Computed values

Er2Ba3O5Cl2 (space group #139), (001) surface plane, top layer Cl, then Ba by r²SCAN (remark: 4f levels left out) -> mean of the two principal surface stresses (tension positive) 0.4 N/m
orthorhombic chrome carbide, (100) surface plane, top layer Cr, then C by r²SCAN -> mean of the two principal surface stresses (tension positive) -1.9 N/m
Mg4CaSi3 (space group #123), (001) surface plane, top layer half a plane of Ca, then Si by r²SCAN -> mean of the two principal surface stresses (tension positive) 0.8 N/m
ordered MgSe0.5S0.5 (space group #166), (10-11) surface plane, top layer half a plane of Se, then Mg by r²SCAN -> mean of the two principal surface stresses (tension positive) 0.7 N/m
IrCu2O5 (space group #15), (100) surface plane, top layer O, then Cu by r²SCAN -> mean of the two principal surface stresses (tension positive) 3.7 N/m
Bi2CaBa3O9 (space group #164), (10-10) surface plane, top layer half a plane of O, then BaBiO, 2 O and BaCaO by r²SCAN -> mean of the two principal surface stresses (tension positive) -0.2 N/m
SnLa (space group #63), (010) surface plane, top layer La, then Sn by r²SCAN -> mean of the two principal surface stresses (tension positive) 0.8 N/m
NdZn2 (space group Imma), (110) surface, ending in Zn over Nd by r²SCAN -> mean of the two principal surface stresses (tension positive) 0.8 N/m
AlCu3 (space group #139), (112) surface plane, top layer AlCu3, then AlCu3 by r²SCAN -> mean of the two principal surface stresses (tension positive) 2.5 N/m
C4H6ClCuN10 (space group #13), (010) surface plane, top layer Cl, then half a plane of H and 2 C by r2SCAN+rVV10 -> mean of the two principal surface stresses (tension positive) 0.0 N/m
CoS2 (space group Pa-3), (100) surface, ending in S over Co by r²SCAN -> mean of the two principal surface stresses (tension positive) 3.2 N/m
ZnRh4Sc3 (space group #166), (10-11) surface plane, top layer half a plane of Zn, then Rh by r²SCAN -> mean of the two principal surface stresses (tension positive) 1.5 N/m